Calculated properties

amorphous Si-H-N (29 at.% H and 15 at.% N, balance Si, ρ = 2.368 g/cm³) was studied in r2SCAN+rVV10 (remark: a learned potential made the glass), where its pressure equals 5.8 GPa.
Within r2SCAN+rVV10, amorphous Si–C (74 at.% Si and 26 at.% C, ρ = 2.414 g/cm³) (remark: a learned potential made the glass) is found to have a pressure of -5.6 GPa.
amorphous Si–N (62 at.% Si and 38 at.% N, ρ = 2.332 g/cm³) was studied in r2SCAN+rVV10 (remark: a learned potential made the glass), where its pressure equals -5.7 GPa.